First-principles data

Nb2AuAl3 (space group R-3m) / MACE-MPA-0 (machine-learned potential) / compression modulus 161 GPa
Tl-1212 TlBa₂YCu₂O₇ / r2SCAN shifted to the HSE06 gap / long-wavelength refractive index 2.34 / ε∞ 5.46 / n at 589 nm 2.56 / long-wavelength Δn 0.224 / optical anisotropy Δn (589 nm) 0.414 / direct-transition absorption onset at α = 1 × 10⁴ cm⁻¹ 2.65 eV
Ag4SnSe4 (space group Cmcm) / r2SCAN+rVV10 / calculated density 6.35 g/cm³ / energy relative to competing phases 57 meV/atom / atomisation energy per atom 3.17 eV/atom
FeCo₃ (space group I4/mmm) / r2SCAN / C11 230 GPa / C12 181 GPa / C13 193 GPa / C33 232 GPa / C44 133 GPa / C66 127 GPa
V₅O₁₂ (space group P1) / r2SCAN+U shifted to the HSE06 gap / computed blueshift of the absorption onset from the bandgap 0.14 eV / direct-transition absorption onset at α = 10 × 10⁴ cm⁻¹ 2.64 eV / α at 589 nm (direct transitions only) 0.00 per μm / ideal solar conversion efficiency of a 0.5 micron thick PV cell without phonon-assisted absorption 14.8 %
LaCoCuAl₅ (space group Imm2) / r2SCAN / ρ × λ (worst axis) 19.8 ×10⁻¹⁶ Ω m²
Lu2PbCl2 (space group R-3m), sheet, 2 layers / HSE06+D3(BJ) / valence band maximum below the vacuum level 3.37 eV
OsPS (space group P21/c), electrons / r2SCAN + spin-orbit coupling (remark: The undoped crystal's own electrons and holes change the coefficient by 10 μV/K or more up to 10¹⁹ per cm³ at 900 K, and the second set's often at heavier doping and lower temperature too. Those values hang on the gap, and on giving electrons and holes the same relaxation time. r2SCAN usually makes a gap too narrow. HSE06 gives these bands a gap of 1.56 eV) / Seebeck coefficient α for a doping density of 1e+18/cm³ at 600 K -665 uV/K / Seebeck coefficient α for a doping density of 1e+19/cm³ at 600 K -468 uV/K / Seebeck coefficient α for a doping density of 1e+20/cm³ at 600 K -278 uV/K / Seebeck coefficient α for a doping density of 1e+21/cm³ at 600 K -127 uV/K
antifluorite K₂Te(111)/orthorhombic Ca₂Si(100) interface / r2SCAN+rVV10 with HSE06 band edges / VBO (K₂Te − Ca₂Si) -2.47 eV / CBO (K₂Te − Ca₂Si) -0.37 eV
Fm-3m GeTe(100) on R3m Sb2TeSe2(0001), fit 2 / r2SCAN+rVV10 / interfacial work of separation 0.334 J m-2 / d_min (film–substrate) 3.52 Å
Cs₂Be₂O₃ (space group P2₁/c) / r2SCAN shifted to the HSE06 gap / direct-transition absorption onset at α = 1 × 10⁴ cm⁻¹ 5.06 eV / computed blueshift of the absorption onset from the bandgap 0.30 eV / direct-transition absorption onset at α = 10 × 10⁴ cm⁻¹ 6.34 eV / α at 589 nm (direct transitions only) 0.00 per μm / ideal solar conversion efficiency of a 0.5 micron thick PV cell without phonon-assisted absorption 0.0 %
Y₂Au₅P₂ (space group P4/mmm) / r2SCAN+rVV10 / DOS near EF (about ±0.2 eV) 0.426 states/eV per atom
VSe (vanadium monoselenide) (space group P6₃/mmc) / r2SCAN / net spin moment 0.00 μ_B/atom
Sc₂InIO₈ (space group Cmmm) / r2SCAN shifted to the HSE06 gap / direct-transition absorption onset at α = 1 × 10⁴ cm⁻¹ 4.28 eV / computed blueshift of the absorption onset from the bandgap 0.84 eV / direct-transition absorption onset at α = 10 × 10⁴ cm⁻¹ 4.76 eV / α at 589 nm (direct transitions only) 0.00 per μm / ideal solar conversion efficiency of a 0.5 micron thick PV cell without phonon-assisted absorption 0.0 %
Al₃GeCN₃ (space group Pm) / HSE06 / computed lowest direct bandgap 4.72 eV / calculated density 3.97 g/cm³ / energy relative to competing phases 217 meV/atom
α-WB (space group I41/amd), at 600 K / r2SCAN (remark: metallic, and in good metals electrons carry most of the heat; by r2SCAN, their part is 49 W/(m K) at 300 K; the lattice part leaves out scattering by electrons, so may be too high) / κ_lat (a axis) 13 W/(m K) / κ_lat (b axis) 13 W/(m K) / lattice thermal conductivity along [001] 10 W/(m K)
AgCuTiSe₃ (space group P2₁/m) / r2SCAN + spin-orbit coupling / r2SCAN Eg w/ SOC 0.24 eV
δ-magnesium tetrahydroborate / HSE06 / computed lowest direct bandgap 6.70 eV / computed band-gap energy (incl. SOC) 6.70 eV
Ho₂Mg₃Ga₆Al₉ (space group R3̄m) / r2SCAN (remark: 4f moments left out) / net spin moment 0.00 μ_B/atom
ordered Hf₀.₅Zr₁.₅Cu (space group P4/mmm) / r2SCAN / electric field gradient (EFG) Vzz at hafnium nuclei 1.98 ×10²¹ V/m² / Hf-site field-gradient asymmetry parameter 0.00 / absolute value of eQV_zz/h at the hafnium nucleus 161 MHz / highest NQR transition frequency for Hf 34.5 MHz / electric field gradient (EFG) Vzz at copper nuclei -1.19 ×10²¹ V/m² / Cu-site field-gradient asymmetry parameter 0.00
Ti₃Au (space group P4/mmm) / PBEsol / DOS near EF (about ±0.4 eV) 0.968 states/eV per atom
Ba₂PbScTi₂O₉ (space group P3̄m1) / HSE06 / frequency of the lowest Γ-point optical mode (negative values denote imaginary frequencies) -80.73 cm-1
LaAsS₃ (space group Pna2₁) / r2SCAN / C44 15.7 GPa / C55 21.6 GPa / C66 32.3 GPa
Ag2Au4In3 (space group C2/m) / r2SCAN / silver 4d density of states at the Fermi energy per eV per silver atom 0.043 / gold 5d density of states at the Fermi energy per eV per gold atom 0.064 / indium 5s density of states at the Fermi energy per eV per indium atom 0.098 / indium 5p density of states at the Fermi energy per eV per indium atom 0.37